DFT-HSE06 run on zinc-blende SiGe (F-43m), interstitial F next to interstitial F, an ordered alloy (remark: F_i–F_i(0) can rearrange into a lower defect; F_i(+1) can rearrange into a lower defect; F_i can rearrange into a lower defect) finished: E_bind for (F_i-F_i)^{0} from F_i^{-} + F_i^{+} (> 0 is attractive) = 1.16 eV
a learned potential run on amorphous silicon strontium scandium oxynitride (Si0.69Sr0.19Sc0.12O1.317N0.289) finished: density = 3.027 g cm⁻³, total atomic number density = 71.385 atoms/nm³, average cation coordination number = 4.729
DFT-HSE06 run on copper zinc indium sulfide (CuZn3InS5) (P1), In vacancy (VIn), Wyck. 1a, frac. coords. 0.5 0.06 0.8 (remark: further charges may be stable) finished: trap level Et − Ev (+/-) = 0.60 eV, trap depth Ec − Et (+/-) = 1.58 eV, trap level Et − Ev (-/2-) = 0.99 eV, trap depth Ec − Et (-/2-) = 1.18 eV, trap level Et − Ev (2-/3-) = 1.44 eV, trap depth Ec − Et (2-/3-) = 0.74 eV
DFT-r2SCAN run on Lu6Co2Ga (Immm) finished: DOS(EF) = 0.73 per eV per atom
HSE06 + spin-orbit coupling run on strontium magnesium chromium oxide (SrMgCr2O8) (P-3m1), hole-type charge carriers finished: thermoelectric power at 300 K and a carrier density of 1e+18 cm⁻³ = 634 μV K⁻¹, thermoelectric power at 300 K and a carrier density of 1e+19 cm⁻³ = 436 μV K⁻¹, thermoelectric power at 300 K and a carrier density of 1e+20 cm⁻³ = 238 μV K⁻¹, thermoelectric power at 300 K and a carrier density of 1e+21 cm⁻³ = 64 μV K⁻¹
DFT-r2SCAN run on Ba3La9NO15 (Pm) finished: magnetic moment per atom = 0.00 μ_B/atom
DFT-HSE06 run on amorphous Y2O3, N on O's site (remark: this method missed its lab check; a learned potential made the glass) finished: SD of vertical charge transition level from E_VBM across defect sites (q: 0 → +1) = 0.30 eV, SD of vertical charge transition level from E_VBM across defect sites (q: 0 → -1) = 0.37 eV, SD of vertical charge transition level from E_VBM across defect sites (q: -1 → 0) = 0.24 eV
DFT-r2SCAN run on intermetallic Pd4Ag3Hg (R-3m) finished: shear modulus μ = 41 GPa, E = 112 GPa
HSE06 + spin-orbit coupling run on InN (indium(III) nitride) (F-43m), hole-type charge carriers finished: (S²σ/τ)_max at T = 300 K = 18 ×10¹⁰ W/(m K² s), (S²σ/τ)_max at T = 600 K = 50 ×10¹⁰ W/(m K² s), (S²σ/τ)_max at T = 900 K = 88 ×10¹⁰ W/(m K² s)
DFT-r2SCAN run on Ag2BiLi3NaSb (P-4m2) finished: magnetic moment per atom = 0.00 μ_B/atom
DFT-r2SCAN run on KNa2GaO3 (Pnma) finished: % change in a per 1% change in cell volume = 0.30, Δb/b (%) per 1% ΔV/V = 0.26, per cent change in c-axis length for a unit-cell volume change of 1 per cent = 0.45
r2SCAN+rVV10 run on intermetallic Ru2Co3 (Immm) (remark: doubtful: it includes the strain energy of another functional's geometry) finished: heat of formation = 0.14 eV atom⁻¹
DFT-r2SCAN run on titanium gallium nitride (Ti2Ga3N5) (Imm2), constrained to the Sc2Ga3N5 lattice finished: lowest zone-centre optic mode frequency (negative when imaginary) = 105.4 cm-1
DFT-r2SCAN run on intermetallic CuGaAl (F-43m) finished: shear modulus μ = 53.4 GPa, E = 137 GPa, transverse contraction ratio = 0.28, density = 5.69 g cm⁻³, bulk modulus (K) = 106 GPa, universal anisotropy = 0.29
r2SCAN with HSE06 band edges run on V2Ga5 on GaN(10-10) (remark: this method failed its lab check) finished: n-type barrier height = 1.03 eV, p-type barrier height = 2.13 eV
DFT-PBEsol run on lanthanum iridium bismuth oxide (LaIrBiO6) (P-31c), constrained to the LaIrSbO6 lattice finished: computed energy gap = 0.00 eV